1. Ta$_4$CrC$_5$ [R-3m]: GGA-PBEsol volume of the conventional unit cell (hexagonal axes) 314.8 Å³, number of atoms in the cell 30